Simulation summary

When Co substituting for Hf in Ca<sub>6</sub>HfO<sub>8</sub> (#225) is calculated with HSE06 hybrid DFT (remark: further charges may be stable), the transition level ε(+/0) measured from the VBM is 0.78 eV, the transition level ε(+/0) measured down from the CBM is 5.07 eV, the transition level ε(0/−) measured from the VBM is 2.24 eV, the transition level ε(0/−) measured down from the CBM is 3.61 eV, the transition level ε(−/2−) measured from the VBM is 3.15 eV and the transition level ε(−/2−) measured down from the CBM is 2.70 eV.
We ran r²SCAN with HSE06 band edges on F substituting for O in BaO<sub>9</sub>RbScSi<sub>3</sub> (#14) (site 4e at 0.1 0.71 0.0) and found that its transition level ε(+/−) measured from the VBM is 5.13 eV and its transition level ε(+/−) measured down from the CBM is 1.38 eV.
When a Ru-site vacancy in H<sub>6</sub>NaRuY (#216) is calculated with r²SCAN with HSE06 band edges, the transition level ε(2+/0) measured from the VBM is 2.18 eV, the transition level ε(2+/0) measured down from the CBM is 1.77 eV, the transition level ε(0/2−) measured from the VBM is 2.81 eV and the transition level ε(0/2−) measured down from the CBM is 1.13 eV.
When interstitial In in AgInS2 (Pna21) is calculated with r²SCAN with HSE06 band edges (remark: further charges may be stable), the transition level ε(+/0) measured from the VBM is 1.58 eV and the transition level ε(+/0) measured down from the CBM is 0.02 eV.
When interstitial H in GaAlF6 (R-3) is calculated with DD-RSH-CAM (remark: further charges may be stable), the transition level ε(+/−) measured from the VBM is 10.24 eV and the transition level ε(+/−) measured down from the CBM is 3.41 eV.
We ran HSE06 hybrid DFT on W substituting for La in La<sub>2</sub>O<sub>3</sub> glass (mean over sites) (remark: this method failed its lab check; a learned potential made the glass) and found that its transition level ε(0/−) measured from the VBM is 4.09 eV, its transition level ε(0/−) measured down from the CBM is 0.69 eV, its transition level ε(3+/+) measured from the VBM is 3.24 eV and its transition level ε(3+/+) measured down from the CBM is 1.54 eV.
We ran r²SCAN with HSE06 band edges on Ge on P's site in SrP3 (C2/m) (site 4i at 0.42 0 0.13) and found that its transition level ε(0/−) measured from the VBM is 0.04 eV and its transition level ε(0/−) measured down from the CBM is 0.93 eV.
We ran DD-RSH-CAM on a Cu interstitial in 4H-CSi and found that its transition level ε(+/0) measured from the VBM is 3.31 eV and its transition level ε(+/0) measured down from the CBM is 0.05 eV.
When N on Te's site in MgCdTe2 (R3m) (site 3a at 0 0 0.37) is calculated with r²SCAN+rVV10 with HSE06 band edges, the transition level ε(0/−) measured from the VBM is 0.11 eV and the transition level ε(0/−) measured down from the CBM is 2.11 eV.
When a Ba-site vacancy in BaO<sub>7</sub>S<sub>2</sub> (#2) is calculated with HSE06 hybrid DFT (remark: further charges may be stable; From another starting structure this defect rearranged the whole cell, so a lower form exists, its energies are upper limits, and its levels may be wrong), the transition level ε(−/2−) measured from the VBM is 1.60 eV and the transition level ε(−/2−) measured down from the CBM is 5.42 eV.
We ran HSE06 hybrid DFT on a Li interstitial in alpha-O<sub>5</sub>V<sub>2</sub> (remark: further charges may be stable) and found that its transition level ε(+/0) measured from the VBM is 2.68 eV and its transition level ε(+/0) measured down from the CBM is 0.58 eV.
We ran HSE06 hybrid DFT on Nd substituting for Au in Au<sub>2</sub>O<sub>3</sub> (#43) (remark: 4f levels left out) and found that its transition level ε(+/0) measured from the VBM is 0.59 eV and its transition level ε(+/0) measured down from the CBM is 1.93 eV.